Computed values

Calculations on ZrNbCr in Imma with DFT (r2SCAN) yield a field gradient Vzz (Zr) of -1.63 ×10²¹ V/m², a field gradient's asymmetry (Zr) of 0.41, a quadrupole coupling size (Zr) of 6.95 MHz, a highest NQR line (Zr) of 2.02 MHz, a field gradient Vzz (Nb) of -4.03 ×10²¹ V/m² and a field gradient's asymmetry (Nb) of 0.98.